Calculated properties

Task: estimate the PBEsol result for HgAlTlSnBr4 [Cm].
Answer: energy of formation -0.63 eV per atom

Q: What does LDA give for BaLa2Ir [R3m]?
A: The energy of formation is -0.40 eV per atom.